Compound & Space group & Theory & Remark & Result \\
\hline
ordered Hf0.5Ti0.5Si2 & Amm2 & MACE-MPA-0 (machine-learned potential) & - & volume of the conventional unit cell (12 atoms) 182.7 Å³ \\
Ti2MoFe & P4/mmm & r2SCAN & - & unit cell volume (Z = 1) 58.84 Å³ \\
BaCdO6RuSr & Cm & r2SCAN & - & unit cell volume (20 atoms) 277.9 Å³; volume per atom 13.89 Å³ \\
Cu-Pd compound CuPd5 & R32 & PBEsol & - & conventional cell volume (hexagonal axes) 254.6 Å³; number of formula units Z 3; volume per atom 14.15 Å³ \\
silver orthovanadate (Ag3VO4) & P-43n & r2SCAN+U & - & cell volume 227.4 Å³; number of atoms in the cell 16; volume per atom 14.21 Å³ \\
copper cadmium gallium sulfide (CuCdGaS3) & I-42d & r2SCAN & - & volume of the conventional unit cell (48 atoms) 992.2 Å³ \\
aluminum bismuth telluride (AlBiTe) & Cmc2_1 & PBEsol & - & volume of the conventional unit cell 384.7 Å³; number of formula units Z 4 \\
O3SeZn4 & P-43m & PBEsol & - & unit-cell volume (Z = 1) 112.2 Å³ \\
Cd2SSe & Cm & HSE06 & - & conventional cell volume 435.3 Å³; number of formula units Z 4; volume per atom 27.21 Å³ \\
NiCu3Al & Cm & PBEsol & - & cell volume V 118.3 Å³; number of atoms in the cell 10 \\
nickel aluminum antimonide (NiAlSb) & F-43m & SevenNet-l3i5 (machine-learned potential) & - & cell volume (12 atoms) 209.3 Å³; volume per atom 17.44 Å³ \\
potassium metaphosphate (KPO3) & Pbcm & r2SCAN & - & cell volume (Z = 4) 279.4 Å³; volume per atom 13.97 Å³ \\
hafnium niobium telluride (HfNb2Te6) & C2/m & r2SCAN+D3(BJ) & - & cell volume (18 atoms) 495.0 Å³; volume per atom 27.50 Å³ \\
rubidium iron bromide (Rb2FeBr4) & I4/mmm & PBEsol & not the ground state & unit cell volume 444.1 Å³; number of formula units Z 2 \\
hafnium tin selenide (HfSnSe4) & P2/m & LDA & - & volume of the unit cell 145.6 Å³; number of formula units Z 1 \\
indium metal (In) & I4_1/amd & r2SCAN & - & unit cell volume (4 atoms) 109.9 Å³; volume per atom 27.47 Å³ \\